Calculated properties

Within r2SCAN with HSE06 band edges, As_Y in zircon-type YAsO4 (remark: further charges may be stable) is found to have a charge-state transition level (2+/+) referenced to the VBM of 0.71 eV, a charge-state transition level (2+/+) under the CBM of 5.40 eV, a charge-state transition level (+/0) referenced to the VBM of 1.03 eV and a charge-state transition level (+/0) under the CBM of 5.08 eV.
NASICON-type SrTi4(PO4)6 was studied in DFT (r2SCAN), where its electronic dielectric constant equals 3.56, its ε0 − ε∞ equals 12.5, its index of refraction (n) equals 1.89, its optical birefringence equals 0.007, its reflectance in the transparent region below the gap equals 0.094 and its αe equals 49.9 Å³ per formula unit.
Within DFT (r2SCAN), orthorhombic TiNiIrPt in Pmmm is found to have a volume-normalised absorption cross-section of a small spherical particle in water over 400–700 nm of 6.3 μm²/μm³ and a volume-normalised absorption cross-section of a small spherical particle in water over 700–1350 nm of 2.2 μm²/μm³.
Within DFT (r2SCAN), monoclinic CuTi2O5 in C2/c (300 K) is found to have a percentage ratio of third-order to harmonic forces under classical thermal sampling of 15, a Γ_4ph as a percentage of Γ_total for heat-carrying phonons of 8 and a wave-like tunneling share of κL in percent of 15.
Within HSE06 + spin-orbit coupling, holes in orthorhombic BaZnOS in Cmcm is found to have a maximum PF/τ at 300 K of 4.8 ×10¹⁰ W/(m K² s), a maximum PF/τ at 600 K of 12 ×10¹⁰ W/(m K² s) and a maximum PF/τ at 900 K of 25 ×10¹⁰ W/(m K² s).
Within hybrid DFT (HSE06), monoclinic CsKAuP in P21/m is found to have a calculated band gap of 1.36 eV.
Pm_Pt in monoclinic PtTeSe4 in C2/m was studied in r2SCAN+rVV10 with HSE06 band edges (remark: 4f levels left out), where its charge-state transition level (0/-) referenced to the VBM equals 0.01 eV and its charge-state transition level (0/-) under the CBM equals 0.42 eV.
Within hybrid DFT (HSE06), trigonal Zr2Nb3CrN6 in P3m1 (alternating spin-up and spin-down (10-10) planes) (remark: doubtful: it includes the strain energy of another functional's geometry) is found to have a ΔE vs. ferromagnetic start of 58.84 meV per Cr atom.